Computed values

LaMg4Pd (Pmma) by r2SCAN => clean-limit λ_L (r2SCAN, SOC-corrected where applicable) 73 nm, r2SCAN superconducting coherence length in the clean limit, including any spin-orbit correction 577 nm, λ⟨ω²⟩ (r2SCAN, with any SOC correction) 117 meV², Allen-Dynes logarithmic average frequency ω_ln (r2SCAN, any SOC correction included) 11.4 meV